First-principles data

Rh₂PdIn₃ (space group P3̄m1, No. 164); r2SCAN meta-GGA; formation energy: -0.51 eV per atom
AlHfTaO6 (space group P42nm); DD-r2SCANH; calculated band gap: 5.35 eV
SnPtS₂Te₂ (space group P2/m, No. 10), ε_[100] = -2.4%, uniaxial; HSE06+D3(BJ); volume: 23.4 Å³ per atom
YCo2Al3 (space group Imma); r2SCAN meta-GGA; site moments (Y): 0.05 μB; site moments (Co): 1.31 μB
Ga2TeSeS (space group Cc); r2SCAN+rVV10 and r2SCAN (remark: signs depend on the cell's orientation); piezoelectric strain coefficient (d11): 3.5 pC/N; piezoelectric strain coefficient (d12): 1.0 pC/N; piezoelectric strain coefficient (d13): -1.0 pC/N; piezoelectric strain coefficient (d15): 5.2 pC/N; piezoelectric strain coefficient (d24): 6.2 pC/N; piezoelectric strain coefficient (d26): 3.9 pC/N
Ir₁₀NiPt (space group I4/mmm, No. 139); SevenNet-0 (machine-learned potential); transverse speed of sound in a polycrystal: 1.807 km/s; elastic Debye temperature: 250.2 K
HfPtZn₂ (010) (space group Cmcm, No. 63); r2SCAN meta-GGA (remark: on (010), C next to Zn, H to Hf and Pt); energy of CH4's fragments side by side in r2SCAN: 0.75 eV
Pd₂Zn (space group Pnma, No. 62); r2SCAN meta-GGA; plasma frequency: 4.47 eV; rms Fermi velocity: 6.98 ×10⁵ m/s; resistivity times mean free path: 18.0 ×10⁻¹⁶ Ω m²; lowest plasma frequency: 3.82 eV; highest plasma frequency: 4.79 eV; resistivity times mean free path along best axis: 15.2 ×10⁻¹⁶ Ω m²
SbTeI (space group C2/m); r2SCAN+rVV10; shear modulus: 10.1 GPa; Young's modulus: 26.0 GPa; Poisson ratio: 0.29; density: 5.83 g/cm³; hydrostatic bulk modulus: 19.6 GPa; universal anisotropy index: 0.92; vs observed: SbTeI (orthorhombic): density 5.96 g/cm³ (X-ray density)
BaLaFeTiO₆ (space group F4̄3m, No. 216); r2SCAN+U; magnetic moment: 0.00 μB per atom
Ce2CoGe (space group P21/m); r2SCAN meta-GGA; mean Bader basin volume (Ce): 23.1 Å³; mean Bader basin volume (Co): 17.8 Å³; mean Bader basin volume (Ge): 24.8 Å³
MgRuF₆ (space group P3̄1c, No. 163); r2SCAN meta-GGA; electron effective mass: 18.00 electron masses
La₄Ga₂N (space group C2/m, No. 12); r2SCAN meta-GGA; field gradient Vzz (Ga): 5.86 ×10²¹ V/m²; quadrupole coupling size (Ga): 24.2 MHz; highest NQR line (Ga): 12.2 MHz
Sc₅C (space group R3̄m, No. 166); r2SCAN meta-GGA; volume: 21.7 Å³ per atom
K₂NaZn₂H₅C₄O₁₄ (space group P2₁/c, No. 14); r2SCAN+rVV10; nearest neighbours (H–O): 0.99 Å; nearest neighbours (C–O): 1.27 Å; nearest neighbours (Zn–O): 2.00 Å; nearest neighbours (Na–O): 2.28 Å; nearest neighbours (K–O): 2.67 Å
Y₄MgCr₃O₁₂ (space group P1̄, No. 2); PBEsol+U; highest polar longitudinal frequency: 685 cm-1